DFT results

Calculations on Y₂Ga₃Sn₃ in #47 with DFT-r2SCAN yield an energy above hull (E_hull) of 89 meV per atom, a cohesive energy of 3.78 eV per atom, a D(EF) of 0.42 per eV per atom, a band-structure Sommerfeld coefficient γ_band of 7.84 mJ/(mol K²), a density of 6.82 g/cm³ and a formation energy with SOC of -0.467 eV per atom.

With DFT-r2SCAN, we obtain for Mg₅Rh₄Au in #123 an energy above hull (E_hull) of 15 meV per atom, a cohesive energy of 3.89 eV per atom, a D(EF) of 0.38 per eV per atom, a band-structure Sommerfeld coefficient γ_band of 8.9 mJ/(mol K²), a density of 7.96 g/cm³ and a formation energy with SOC of -0.516 eV per atom.